Simulation summary

Compound; Space group; Functional; Result; measured
hexagonal YRhZn; P-62m, No. 189; r²SCAN; "plasma energy ħω_p 3.71 eV; rms Fermi velocity ⟨v_F²⟩^(1/2) 4.64 ×10⁵ m/s; ρλ 18.4 ×10⁻¹⁶ Ω m²; lowest Drude plasma frequency 3.67 eV; max. plasma freq. 3.80 eV; resistivity × MFP along the best axis 15.5 ×10⁻¹⁶ Ω m²"; -
rhombohedral Y₃RuZn₈; R3m, No. 160; r²SCAN; density of electronic states at εF 0.40 per eV per atom; -
Ni(001) on HfO2(001) (tetragonal zirconia structure); -; r²SCAN+rVV10 with HSE06 band edges; electron barrier height 1.86 eV; Ni on HfO2: Schottky barrier for electrons 3.4 eV (ALD film on (100) Si, internal photoemission)
cubic Sc₂AgSn; Fm-3m, No. 225; r²SCAN; density of states at the Fermi level with spin-orbit coupling 0.51 per eV per atom; -